Computed values

Calculations on La₃InC in Pm-3m with r2SCAN yield a volume of the unit cell (5 atoms) of 144.9 Å³ and a volume per atom of 28.98 Å³. With r2SCAN, we obtain for ReIr in Pmma a cell volume of 57.16 Å³ and a number of atoms in the cell of 4. Calculations on Sr₃Bi₂V₃O₁₄ in P-1 with r2SCAN yield a conventional cell volume (44 atoms) of 642.4 Å³. Calculations on antiperovskite Na₃HTe with HSE06 yield a unit cell volume (Z = 1) of 105.6 Å³. Calculations on Bi₂AsTe in R-3m with PET-OMat-S (machine-learned potential) yield a volume of the conventional unit cell (hexagonal axes) of 364.3 Å³ and a number of atoms in the cell of 12. Calculations on NdInVN₃ in Cmcm with r2SCAN yield a unit-cell volume (24 atoms) of 421.2 Å³. Calculations on Li₉MgCo₂O₃ in P-3m1 with r2SCAN yield a unit cell volume (15 atoms) of 184.5 Å³ and a volume per atom of 12.30 Å³. Calculations on Sn₂Cd₂STe₂Se in Pm with r2SCAN+rVV10 yield a unit cell volume of 218.8 Å³ and a number of formula units Z of 1. Calculations on Mg₂PdAuAl in C2/c with r2SCAN yield a unit cell volume of 360.4 Å³ and a number of atoms in the cell of 20. Calculations on rubidium carbonate in P2₁/c with MS2 yield a unit cell volume (24 atoms) of 435.4 Å³. Calculations on GeSnSi₄N₈ in P1 with SevenNet-l3i5 (machine-learned potential) yield a cell volume V of 154.3 Å³ and a number of formula units Z of 1. Calculations on BaPt₃Ag₂ in P6/mmm with PBEsol yield a unit cell volume of 117.8 Å³, a number of atoms in the cell of 6 and a volume per atom of 19.63 Å³.